DFT results

Ga<sub>2</sub>Al<sub>2</sub>SbP<sub>3</sub> (space group Pm, #6) was studied in DFT (PBEsol), where its density equals 3.816 g/cm³, its mean distance to the nearest neighbour equals 2.389 Å, its lattice constant a equals 6.887 Å, its lattice constant b equals 3.975 Å, its lattice constant c equals 13.18 Å and its β of the conventional cell equals 100.0 °.

Within r2SCAN meta-GGA, BaMn<sub>2</sub>O<sub>4</sub>(O<sub>2</sub>)<sub>2</sub> (space group Fddd, #70) is found to have a volume of 13.4 Å³/atom.

Within r2SCAN shifted to the HSE06 gap, Li<sub>2</sub>Ta<sub>4</sub>O<sub>11</sub> (space group R-3c, #167) is found to have a refractive index at long wavelengths of 2.08, an electronic permittivity of 4.31, a refractive index at 589 nm of 2.13, a birefringence at long wavelengths of 0.064, a birefringence at 589 nm of 0.073 and a Abbe number of 29.

Within r2SCAN meta-GGA, Ta<sub>6</sub>GaAl (space group R-3, #148) is found to have a resistivity times mean free path along worst axis of 10.1 ×10⁻¹⁶ Ω m².